Rh2MnIn (space group P4/mmm) | DFT (r2SCAN) | rhodium electric field gradient (V_zz) 1.18 ×10²¹ V/m² | Rh quadrupolar asymmetry parameter η_Q 0.57 | manganese electric field gradient (V_zz) -0.88 ×10²¹ V/m² | Mn quadrupolar asymmetry parameter η_Q 0.00 | magnitude of the Mn quadrupole coupling constant 7.02 MHz | highest pure quadrupole resonance frequency of manganese 2.11 MHz
V2InBiO8 (space group P-3m1, #164) | DFT (r2SCAN) | bismuth electric field gradient (V_zz) -32.0 ×10²¹ V/m² | Bi quadrupolar asymmetry parameter η_Q 0.00 | magnitude of the Bi quadrupole coupling constant 326 MHz | highest pure quadrupole resonance frequency of bismuth 54.4 MHz | indium electric field gradient (V_zz) -8.08 ×10²¹ V/m² | In quadrupolar asymmetry parameter η_Q 0.00